Calculated properties

Ba2CaB2S6 (C2/m); r2SCAN; elastic modulus c46 4.4 GPa
Y6SbP2S3 (C2/m); r2SCAN; PDOS(EF) of yttrium 4d orbitals per eV per atom of Y 0.50; PDOS(EF) of antimony 5s orbitals per eV per atom of Sb 0.004; PDOS(EF) of antimony 5p orbitals per eV per atom of Sb 0.12; PDOS(EF) of phosphorus 3p orbitals per eV per atom of P 0.056; PDOS(EF) of sulfur 3p orbitals per eV per atom of S 0.063
KCuSe (P6₃/mmc), at a temperature of 300 K; r2SCAN; frequency at 50% cumulative lattice thermal conductivity for 100 nm grains 63 cm^-1; frequency at 90% cumulative lattice thermal conductivity for 100 nm grains 114 cm^-1
Na₂CuAs (Cmcm), -2% uniaxial deformation along [001]; PBEsol; lowest q = 0 optical phonon frequency ν_opt (minus sign if imaginary) 91.70 cm^-1
Y₄PTe₂S (P2/m); r2SCAN+rVV10; elastic modulus c46 23.6 GPa
Ti₂Mo₂Rh (I4/mmm); PBEsol; lowest q = 0 optical phonon frequency ν_opt (minus sign if imaginary) 125.4 cm^-1; e-ph resistivity at 300 K (I ∥ ab) 10.55 uOhm cm; c-axis ρe-ph at 300 K 40.07 uOhm cm; total EPC strength λ 0.216; electronic mean free path ℓ at 300 K 13.37 nm
Sc₂GeTe₄ (C2/m); r2SCAN+rVV10 (remark: the crystal is unstable); energy of decomposition releasing solid tellurium -0.23 eV per Te atom
ErSeI (Pmmn); r2SCAN+rVV10 and r2SCAN; position of the strongest Raman peak 134 cm^-1; percentage contribution of the strongest mode to the total integrated Raman intensity 40; scattering efficiency of the strongest Raman line 570 ×10⁻⁹ per cm per sr; differential Raman cross section per unit volume summed over all lines 1400 ×10⁻⁹ per cm per sr; average high-frequency dielectric constant ε∞ 5.05
LaAuZn₂Ge (Imm2); r2SCAN; PDOS(EF) of lanthanum 5d orbitals per eV per atom of La 0.67; PDOS(EF) of lanthanum 4f orbitals per eV per atom of La 0.086; PDOS(EF) of gold 5d orbitals per eV per atom of Au 0.065; PDOS(EF) of zinc 3d orbitals per eV per atom of Zn 0.009; PDOS(EF) of germanium 4s orbitals per eV per atom of Ge 0.030; PDOS(EF) of germanium 4p orbitals per eV per atom of Ge 0.24
Sr₂Cu₅Ge₃ (Ibam); r2SCAN; imaginary dielectric function ε2 (interband only) at 3 eV 8.2; imaginary dielectric function ε2 (interband only) at 5 eV 6.5
Ag₂GeSiS₄ (Pmn2₁); r2SCAN; refractive index for light polarized along the a axis 3.005; refractive index for light polarized along the b axis 2.445; refractive index for light polarized along the c axis 2.623
AlMoO₃ (P2₁/m), neutral oxygen-site vacancy, 2e site (0.26, 0.25, 0.39), under O-rich conditions; r2SCAN+U; total moment difference (final − initial) 0.0 μB